| Compound | Symmetry | Method | Remark | Formation energy from the elements [eV/atom] | observed |
|---|---|---|---|---|---|
| bismuth ruthenium tantalum oxide BiRuTaO7 | P21 | r2SCAN+rVV10 | - | -1.8 | - |
| tin lead sulfide SnPb5S6 | P2/m | PET-OMat-S (machine-learned potential) | - | -0.5 | - |
| thallium strontium niobium chloride Tl2SrNb6Cl18 | R-3 | DFT (r2SCAN) | - | -1.7 | - |
| NbTi2CN2 | I4mm | hybrid DFT (HSE06) | doubtful: it includes the strain energy of another functional's geometry | -1.4 | - |
| Gd2GeO5 | P21/c | DFT (r2SCAN) | - | -3.1 | - |
| intermetallic TiVRh | Cmmm | DFT (r2SCAN) | - | -0.6 | - |
| tantalum palladium sulfide Ta2PdS6 | C2/m | optB86b-vdW | - | -0.9 | - |
| Pb5Zr2Ti3O15 | Pmm2 | DFT (r2SCAN) | - | -2.6 | - |
| Ta4AlGe | I422 | DFT (LDA) | doubtful: it includes the strain energy of another functional's geometry | -0.3 | - |
| La2Pd3CuSn4 | P-4m2 | DFT (r2SCAN) | - | -0.8 | - |
| silver scandium oxide Ag2ScO4 | C2/c | DFT (r2SCAN) | - | -1.4 | - |
| iron chloride FeCl3 | P312 | r2SCAN+U+rVV10 | - | -1.1 | FeCl3 (BiI3 type, R-3): formation enthalpy = -95.46 kcal/mol (298 K) |
| silver rhodium selenide AgRhSe4 | P2/m | DFT (r2SCAN) | - | -0.3 | - |
| La6SiSb2S3 | C2/m | r2SCAN+rVV10 | - | -1.8 | - |
| platinum silicide Pt2Si | P-62m | DFT (r2SCAN) | - | -0.6 | Pt2Si (I4/mmm): formation enthalpy = -0.73719 eV/atom |
| InAl4P3Bi2 | R3m | hybrid DFT (HSE06) | doubtful: it includes the strain energy of another functional's geometry | -0.3 | - |